| Crystal | Symmetry | Method | Result |
|---|---|---|---|
| PbAlCl5 | C2/c | r²SCAN+rVV10 | unit cell volume 886.8 Å³; number of atoms in the cell 28; volume per atom 31.67 Å³ |
| CaSn2Se4F2 | P-3m1 | r2SCAN | unit cell volume (Z = 1) 212.3 Å³; volume per atom 23.59 Å³ |
| matlockite-type SrClF | P4/nmm | RPBE | unit cell volume (Z = 2) 130.4 Å³ |
| ZrNi4Ga3 | R-3m | r2SCAN | unit cell volume (hexagonal axes) 319.4 Å³; number of formula units Z 3 |